[HSE06] AgC4N3 in Ima2: calculated electronic band gap = 4.67 eV
[r2SCAN with HSE06 band edges] Sc/AlN(0001) (remark: this method failed its lab check): n-type barrier height = 3.51 eV, p-type barrier height = 2.10 eV